KScNb$_6$Cl$_{18}$ (potassium scandium niobium chloride) in R3, #146 by DFT (r2SCAN) -> E$_{hull}$ 0.0 meV per atom, cohesive energy of the solid 4.33 eV per atom, density ρ 3.38 g/cm^3
Tl$_2$MgHgI$_6$ (thallium magnesium mercury iodide) in R3, #146 by r2SCAN+rVV10 -> E$_{hull}$ 86 meV per atom, cohesive energy of the solid 2.28 eV per atom, density ρ 5.91 g/cm^3, DFT+SOC formation energy -0.643 eV per atom
Zr2CS MAX phase in P63/mmc by rSCAN (remark: doubtful: it includes the strain energy of another functional's geometry) -> ΔE$_f$ -1.6 eV per atom
In$_2$TeSe$_2$ in I4$_1$md, #109, n-type carriers by r2SCAN+SOC -> highest power factor normalised by the relaxation time at 300 K 6.2 ×10¹⁰ W/(m K² s), highest power factor normalised by the relaxation time at 600 K 18 ×10¹⁰ W/(m K² s), highest power factor normalised by the relaxation time at 900 K 26 ×10¹⁰ W/(m K² s)